Simulation summary

Calculations on SSe4TeTi3 (#8) with rev-vdW-DF2 yield a volume of the unit cell (18 atoms) of 397.2 Å³. Calculations on Ge4Rh7Y3 (#12) with r2SCAN meta-GGA yield a volume of the conventional unit cell (Z = 2) of 471.5 Å³. With DFT (PBE), we obtain for CoPY (#194) a cell volume (Z = 4) of 203.3 Å³. Calculations on TaNbCo2Si2 (P-4m2) with MACE-MPA-0 (machine-learned potential) yield a volume of the unit cell (6 atoms) of 91.04 Å³ and a volume per atom of 15.17 Å³. With DFT (PBEsol), we obtain for FeSi-type RuSi a volume of the unit cell (Z = 4) of 103.2 Å³. Calculations on CMgN2 (#62) with PET-OMat-S (machine-learned potential) yield a cell volume (Z = 4) of 174.4 Å³. Calculations on V2MoSi2 (P4/mbm) with DFT (PBEsol) yield a conventional cell volume (10 atoms) of 132.3 Å³. Calculations on CaMg4Sb2Si (#166) with r2SCAN meta-GGA yield a cell volume (hexagonal axes) of 616.8 Å³, a number of atoms in the cell of 24 and a volume per atom of 25.70 Å³. With r²SCAN+rVV10, we obtain for Mn5Si3-type Si3Y5 a conventional cell volume (Z = 2) of 392.8 Å³. Calculations on CdZnSnO4 (Imma) with DFT (PBEsol) yield a unit cell volume of 356.6 Å³ and a number of formula units Z of 4. With r²SCAN+rVV10, we obtain for BaLaCuSe3 (Cmcm) a cell volume of 661.0 Å³ and a number of atoms in the cell of 24. With MACE-MPA-0 (machine-learned potential), we obtain for BaNiSi (#129) a conventional cell volume of 168.5 Å³ and a number of formula units Z of 2.